According to r²SCAN, tetragonal Cs2CdIBr3 [P4/nmm] has a total spin moment of 0.00 μB per formula unit.
According to r2SCAN+rVV10, tetragonal FePd2Ag [P4/mmm] (remark: doubtful: it relaxed to a cell whose proportions differ from the given one's by over 8%; other calculations of this phase find no net moment) has a magnetic moment per formula unit of 3.87 μB.
According to r²SCAN, monoclinic Pb2YSbO6 [C2/c] has a net magnetic moment per formula unit of 0.00 μB.
According to r²SCAN, orthorhombic potassium metagallate [Pna21] has a magnetic moment per formula unit of 0.00 μB.